{"compound": "indium monoantimonide", "method": "r2SCAN meta-GGA", "volume of the unit cell [Å³]": 281.8, "number of atoms in the cell": 8}
{"compound": "LiPaPN", "space_group": "P4/nmm", "method": "r2SCAN meta-GGA", "unit-cell volume [Å³]": 125.8, "number of atoms in the cell": 8}
{"compound": "InBAsSb", "space_group": "P4/mmm", "method": "HSE06 hybrid DFT", "volume of the unit cell (Z = 1) [Å³]": 81.44, "volume per atom [Å³]": 20.36}
{"compound": "Ag2ZnO4", "space_group": "I41/a", "method": "r2SCAN meta-GGA", "unit cell volume (28 atoms) [Å³]": 323.7}
{"compound": "Na2CaUSe4", "space_group": "P2/m", "method": "r²SCAN+rVV10", "conventional cell volume (Z = 1) [Å³]": 206.6}
{"compound": "Cu2InBTe2Se2", "space_group": "P1, #1", "method": "r²SCAN+D4", "volume of the conventional unit cell (8 atoms) [Å³]": 182.7}
{"compound": "Mo4AlSnC2", "space_group": "P-6m2, #187", "method": "r²SCAN+SOC", "cell volume V (Z = 1) [Å³]": 112.1}
{"compound": "Rb2PtP2", "space_group": "Cmcm, #63", "method": "r²SCAN+rVV10", "volume of the unit cell (Z = 4) [Å³]": 526.6}
{"compound": "Rb2PbLa6SnTe6", "space_group": "Fm-3m, #225", "method": "r²SCAN+rVV10", "volume of the unit cell (64 atoms) [Å³]": 2323}
{"compound": "Y3Co2Zn4", "space_group": "P-6, #174", "method": "HSE06 hybrid DFT", "cell volume (Z = 1) [Å³]": 166.4}
{"compound": "YBi2O4Cl", "space_group": "P4/mmm, #123", "method": "DFT (PBEsol)", "volume of the conventional unit cell [Å³]": 132.2, "number of formula units Z": 1}
{"compound": "Ca2Mg4Zn3", "space_group": "C2/m", "method": "r2SCAN meta-GGA", "volume of the conventional unit cell (Z = 2) [Å³]": 414.2}
{"compound": "scandium dodecaboride", "space_group": "Fm-3m, #225", "method": "r2SCAN meta-GGA", "cell volume V [Å³]": 404.6, "number of atoms in the cell": 52}
{"compound": "InB5P4As2", "space_group": "P3m1", "method": "GFN1-xTB (tight binding)", "unit cell volume [Å³]": 165.9, "number of formula units Z": 1, "volume per atom [Å³]": 13.82}
{"compound": "zinc germanium dinitride", "space_group": "P3m1, #156", "method": "SevenNet-l3i5 (machine-learned potential)", "unit cell volume (Z = 1) [Å³]": 47.89, "volume per atom [Å³]": 11.97}
{"compound": "Pb2ZrTiO6", "space_group": "P4mm", "method": "r²SCAN+rVV10", "volume of the unit cell (10 atoms) [Å³]": 135.7, "volume per atom [Å³]": 13.57}